formula	symmetry	case	functional	remark	result	experimental value
beta-silicon nitride	-	O-vacancy pair (O$_{\mathrm{i}}$–V$_{\mathrm{Si}}$)	HSE06	v_Si–O_i(-4) may not be converged; v_Si–O_i can rearrange into a lower defect; v_Si can rearrange into a lower defect; the host may rearrange around O_i(-2)	binding energy (V$_{\mathrm{Si}}$ (q = -2) + O$_{\mathrm{i}}$ (q = -2) → (V$_{\mathrm{Si}}$–O$_{\mathrm{i}}$) (q = -4), energy cost of separating the pair) 0.04 eV	-
Heusler MnCo$_2$Sn	-	(111) biaxial strain, ε = +1%	PBEsol	-	density of electronic states g(E) within roughly 0.2 eV on either side of the Fermi level 0.341 states/eV per atom; mean Fermi speed 5.200 10⁵ m/s; spin polarization P close to the Fermi level 79.12 %; highest spin magnetic moment among all atomic sites 3.160 Bohr magnetons; strain energy 3.135 meV/atom; average in-plane stress (tensile positive) 3.827 GPa	unstrained MnCo2Sn (L2_1, Fm-3m): ordered moment 3.6 μB (for Mn)
Ca2La2Y3	Cmmm	-	r²SCAN	-	ρ$_{calc}$ 4.04 g cm⁻³	-
rhombohedral SrCaPt$_3$Cu	R3m, rhombohedral	-	r²SCAN	-	density of electronic states g(E) within roughly 0.4 eV on either side of the Fermi level 0.445 states/eV per atom; maximum zone-centre vibrational frequency of the computational cell 217.6 cm-1; ΔE$_{mix}$ vs. R$\bar{3}$m Ca$_2$Pt$_3$Cu and R$\bar{3}$m Sr$_2$Pt$_3$Cu 9.713 meV/atom	-